First-principles data

CsAgHg2Cl6 in C2/c by r²SCAN+rVV10 -> average Cs Bader charge 0.88 e, average Ag Bader charge 0.57 e, average Hg Bader charge 0.90 e, average Cl Bader charge -0.54 e
Sr5InAl5 in P-6m2 by DFT-r2SCAN -> average Sr Bader charge 1.23 e, average In Bader charge -2.24 e, average Al Bader charge -0.78 e
La4Te3 in I-43d by r²SCAN+rVV10 -> average La Bader charge 1.17 e, average Te Bader charge -1.56 e
CaPdPtAl5 in Imm2 by DFT-r2SCAN -> average Ca Bader charge 1.42 e, average Pd Bader charge -3.58 e, average Pt Bader charge -4.24 e, average Al Bader charge 1.28 e
RbTlHg2Br6 in C2/c by r²SCAN+rVV10 -> average Rb Bader charge 0.85 e, average Tl Bader charge 0.72 e, average Hg Bader charge 0.71 e, average Br Bader charge -0.50 e
CrRh4CuIn2 in P4/mmm by DFT-r2SCAN -> average Cr Bader charge 0.98 e, average Rh Bader charge -0.62 e, average Cu Bader charge 0.17 e, average In Bader charge 0.67 e
PuRuB2 in Pnma by DFT-r2SCAN -> average Pu Bader charge 1.35 e, average Ru Bader charge -0.28 e, average B Bader charge -0.53 e
BaMgInGe2 in I-4m2 by DFT-r2SCAN -> average Ba Bader charge 1.24 e, average Mg Bader charge 1.52 e, average In Bader charge -0.15 e, average Ge Bader charge -1.31 e
NaCaAlF6 in P21/c by DFT-r2SCAN -> average Na Bader charge 0.91 e, average Ca Bader charge 1.72 e, average Al Bader charge 2.64 e, average F Bader charge -0.88 e
K4Pa3NbO12 in Im-3m by DFT-r2SCAN -> average K Bader charge 0.85 e, average Pa Bader charge 2.96 e, average Nb Bader charge 2.88 e, average O Bader charge -1.26 e
Sr4Ir in I41/amd by DFT-r2SCAN -> average Sr Bader charge 0.76 e, average Ir Bader charge -3.01 e
Sn3S2Cl2 in C2/m by r²SCAN+rVV10 -> average Sn Bader charge 1.13 e, average S Bader charge -0.99 e, average Cl Bader charge -0.70 e